First-principles data

1. Sr<sub>2</sub>La<sub>2</sub>CoTe<sub>2</sub>O<sub>12</sub> (space group R-3, rhombohedral): PBEsol (remark: doubtful: two programs disagree under PBEsol; another spin order may be lower) magnetic moment per formula unit 3.00 μB
2. Li2Fe3N3 (space group Cmcm): r2SCAN net magnetic moment 0.00 μB per formula unit
3. bismuth diselenide (space group C2/m, monoclinic): optB86b-vdW total spin moment 0.00 μB per formula unit
4. YBiO3 (space group R-3): HSE06 net moment per formula unit 0.00 μB